{"formula": "Ga3InSe4", "sg": "P3m1", "xc": "PET-OMAD-S+D3(BJ) (machine-learned potential)", "unit-cell volume [Å³]": 191.1, "number of formula units Z": 1}
{"formula": "Sn4MoMg", "sg": "I4/mcm", "xc": "r2SCAN", "unit cell volume [Å³]": 549.1, "number of formula units Z": 4}